With r2SCAN+D4, we obtain for Fe3 Y1 in R-3m, No. 166 a magnetic moment per formula unit of 6.45 μB.
With r2SCAN+U, we obtain for Cd1 Cu3 Mn1 O6 Sb1 in C2, No. 5 a magnetic moment per formula unit of 0.00 μB.
Calculations on Ga1 Mn1 Pt2 in Fm-3m, No. 225 with OFR2 (remark: another spin order may be lower) yield a magnetic moment per formula unit of 4.14 μB.
Calculations on Ag5 Al1 Rh2 Si2 in P4/mmm, No. 123 with DFT-r2SCAN yield a magnetic moment per formula unit of 0.00 μB.
With DFT-r2SCAN, we obtain for Zr2Nb5Pb in P4/mmm a magnetic moment per formula unit of 0.00 μB.
Calculations on Na2Sn(OH)6 in R-3 with r2SCAN+rVV10 yield a magnetic moment per formula unit of 0.00 μB.
Calculations on high-temperature tetragonal La2NiO4 with DFT-PBEsol (remark: not the ground state) yield a magnetic moment per formula unit of 0.48 μB.
With r2SCAN+U, we obtain for O3 Si1 V1 in R-3, No. 148 a magnetic moment per formula unit of 0.00 μB.
Calculations on Gd1 K1 O3 Pd1 in C2/m, No. 12 with DFT-r2SCAN yield a magnetic moment per formula unit of 0.00 μB.
With DFT-r2SCAN, we obtain for Gd1 Mg5 Pt2 in Immm, No. 71 a magnetic moment per formula unit of 0.00 μB.
Calculations on Mn1 Ni3 in Pm-3m, No. 221 with optB88-vdW yield a magnetic moment per formula unit of 4.72 μB.
Calculations on Mo2CH in I41/amd, No. 141 with DFT-PBEsol yield a magnetic moment per formula unit of 0.00 μB.
Calculations on Mo3Co in Pm-3n with DFT-PBEsol yield a magnetic moment per formula unit of 1.34 μB.
Calculations on As1 Cs2 Ge1 Sb1 in Pbam, No. 55 with r2SCAN+rVV10 yield a magnetic moment per formula unit of 0.00 μB.
With r2SCAN+rVV10, we obtain for Ag2 Li4 Pb1 Si1 in R-3m, No. 166 a magnetic moment per formula unit of 0.00 μB.
With DFT-r2SCAN, we obtain for PbCu3O6 in C2/m (remark: the magnetic order is undecided) a magnetic moment per formula unit of 0.00 μB.